Compound	Space group	Case	Theory	Remark	Result
ZrMn₂Sr₃O₉	P-3m1	-	r2SCAN+U	-	largest spin moment within a sphere 2.53 μB
Li2UON2	P4/mmm	-	DFT-r2SCAN	-	formation energy -1.55 eV per atom
TiSc₂O₅	Cmcm	-	r2SCAN+SOC	-	valence spin splitting 0.00 meV; valence spin splitting coefficient α 0.00 eV Å; conduction spin splitting 0.00 meV; conduction spin splitting coefficient α 0.00 eV Å
SiP	R-3m	at 4.5 GPa	DFT (LDA)	-	lowest optical phonon at the zone centre (negative if imaginary) 97.93 cm⁻¹
AlMoYC	C2/m	-	DFT-r2SCAN	-	formation energy -0.36 eV per atom
In₄Rh₂YSr	Amm2	-	DFT-r2SCAN	-	interband ε2 (3 eV) 13; interband ε2 (5 eV) 6.5
SbS₂	C2/m	biaxial ε∥ = -0.5%, (001) plane	r2SCAN+rVV10+SOC	-	volume 23.1 Å³ per atom
Ga₂Zn₂YLa	P3m1	-	DFT-r2SCAN	metallic, and in good metals electrons carry most of the heat	bulk over shear modulus 1.36; longitudinal sound speed 4.77 km/s; transverse sound speed 2.91 km/s; mean sound speed 3.21 km/s; Debye temperature 344 K; minimum lattice thermal conductivity 0.76 W/(m K)
AgMgP	F-43m	temperature: 300	Boltzmann equation in PET-MAD, on a structure that the potential relaxed and DFT didn't	-	share of the lattice thermal conductivity that is tunnelling between modes at 300 K by the Boltzmann equation in a learned potential 2.69 %; share of the heat-carrying phonons' scattering that is by four-phonon collisions at 300 K by the Boltzmann equation in a learned potential 22.7 %; free path beyond which half of the heat is carried at 300 K by the Boltzmann equation in a learned potential 72.9 nm; lattice thermal conductivity along a at 300 K by the Boltzmann equation in a learned potential 4.37 W/(m K); lattice thermal conductivity along b at 300 K by the Boltzmann equation in a learned potential 4.37 W/(m K); lattice thermal conductivity along c at 300 K by the Boltzmann equation in a learned potential 4.37 W/(m K)
Ca2Al2Se5	P-3m1	at 600 K	r2SCAN+rVV10	-	frequency below which heat is carried (50%) 60 cm-1; frequency below which heat is carried (90%) 116 cm-1
Pd5Te8Se2	Cm	-	r2SCAN+rVV10	-	electrons per atom (filled shells, Pd 4d) 9.1; band centre from the Fermi level (filled shells, Pd 4d) -3.84 eV; electrons per atom (filled shells, Te 5s) 1.9; band centre from the Fermi level (filled shells, Te 5s) -11.71 eV; electrons per atom (filled shells, Te 5p) 4.1; band centre from the Fermi level (filled shells, Te 5p) -3.54 eV
InAuTe₂	P1	(001) plane strained biaxially by +1.6%, remaining dimensions unchanged	DFT-PBEsol	without LO-TO splitting	highest zone-center phonon 180 cm⁻¹
boron monoselenide	P6₃/mmc	-	DFT-HSE06	-	calculated band gap 2.38 eV
MnTb₂Se₄	Pnma	-	DFT-r2SCAN	4f moments left out	magnetic moment 0.00 μB per atom
Zn₃Cu₂La	P6/mmm	-	DFT-PBEsol	without LO-TO splitting	highest zone-center phonon 234 cm⁻¹
interfacial boron impurity on silicon lattice sites, epitaxial NiSi₂(111) on Si(111), type A	-	1.95×10¹⁴ cm⁻²	DFT-r2SCAN	a lone dopant may differ; an idealized interface; this method failed its lab check	energy relative to the main interface site (in place of Si, in the interior of Si) 0.25 eV; energy relative to the main interface site (in place of Si, in the sixth atomic layer of Si) 0.20 eV; energy relative to the main interface site (in place of Si, in the third atomic layer of Si) 0.14 eV; energy relative to the main interface site (in place of Si, in the second atomic layer of Si) 0.00 eV; energy relative to the main interface site (in place of Si, in the first atomic layer of Si) 0.01 eV; energy relative to the main interface site (in place of Si, in the first atomic layer of NiSi2) 0.65 eV
ThZrTiO6	Cm	(010) surface, 7.8 Å film	DFT-PBEsol	-	surface electron affinity 2.88 eV
NiRh2Sn4	C2/m	119Sn Mössbauer spectrum	DFT-r2SCAN	-	mean isomer shift against CaSnO3 or SnO2 1.98 mm/s
Hf6CN2	P-31m	-	DFT-r2SCAN	-	formation energy -1.16 eV per atom
GaRh₄Ca₂Ge₃	P-4m2	-	DFT-r2SCAN	metallic, and in good metals electrons carry most of the heat	bulk over shear modulus 3.33; longitudinal sound speed 4.94 km/s; transverse sound speed 2.29 km/s; mean sound speed 2.58 km/s; Debye temperature 294 K; minimum lattice thermal conductivity 0.78 W/(m K)
baddeleyite-type titanium dioxide	-	evaluated at temperature T = 600 K	DFT-r2SCAN	-	frequency below which heat is carried (50%) 142 cm-1; frequency below which heat is carried (90%) 409 cm-1
InZnNiSc	F-43m	-	DFT-r2SCAN	-	colour CIELAB (L*) 71; colour CIELAB (a*) 5; colour CIELAB (b*) -1; colour CIELAB (C*) 5
MnZn₂Te₃	P3m1	-	r2SCAN+SOC	-	magnetic anisotropy constant 0.079 MJ/m³; magnetic anisotropy energy 0.086 meV per magnetic atom
Pb2HgUO8	Pmmm	(100) surface	DFT-r2SCAN	-	surface energy 0.62 J/m²